DFT results

HSE06 gives Sn₂TaF₉ (P3̄m1, no. 164) a cell volume of 230.6 Å³, a number of formula units Z of 1 and a volume per atom of 19.22 Å³.
r²SCAN+rVV10 predicts that FeC₆O₂N₆H₈ (C2/m, no. 12) has a cell volume of 483.9 Å³, a number of atoms in the cell of 46 and a volume per atom of 10.52 Å³.
PBEsol gives Al₄CN₂O (I4̄2m, no. 121) a cell volume of 173.6 Å³ and a number of atoms in the cell of 16.
r2SCAN gives AlMo₃N₅ (P4/nmm, no. 129) a cell volume of 207.7 Å³ and a number of formula units Z of 2.
r²SCAN+D3(BJ) predicts that Ti₂HgCl₄ (C2/m, no. 12) has a cell volume of 340.6 Å³, a number of formula units Z of 2 and a volume per atom of 24.33 Å³.
PBEsol gives SnGeO4 (Cmmm) a cell volume of 129.5 Å³ and a number of formula units Z of 2.
r²SCAN+rVV10 gives Hf₂O₃Se (P1̄, no. 2) a cell volume of 1049 Å³, a number of atoms in the cell of 72 and a volume per atom of 14.57 Å³.
r²SCAN+rVV10 predicts that RbAgTe (P4/nmm) has a cell volume of 192.4 Å³ and a number of atoms in the cell of 6.